DFT results

compound  symmetry  system  functional  result
lithium yttrium double tungstate (LiYW2O8)  P2/c  -  r2SCAN meta-GGA  vibrational entropy at 50 K 20 J/(mol K); vibrational entropy at 100 K 65 J/(mol K); vibrational entropy at 200 K 157 J/(mol K); vibrational entropy at 298 K 236 J/(mol K); vibrational entropy at 600 K 412 J/(mol K); vibrational entropy at 1000 K 556 J/(mol K)
La8RuIn3  P63mc  -  r2SCAN meta-GGA  E_hull 0.0 meV per atom; E_coh per atom 4.23 eV/atom; density of states at the Fermi energy 0.55 per eV per atom; Sommerfeld constant without mass enhancement 15.6 mJ/(mol K²); crystal density 6.74 g/cc
Nb2Fe  P-3m1  pressurized to 2.5 GPa  PBEsol+DMFT  coefficient of the T-linear term in the electronic heat capacity 6.480 mJ/(mol K²)
BaTaTeO6  P-31c  -  r2SCAN meta-GGA  E_hull 133 meV per atom; E_coh per atom 5.61 eV/atom; density of states at the Fermi energy 0.26 per eV per atom; Sommerfeld constant without mass enhancement 5.49 mJ/(mol K²); crystal density 6.18 g/cc; energy of formation including the spin-orbit interaction -2.343 eV/atom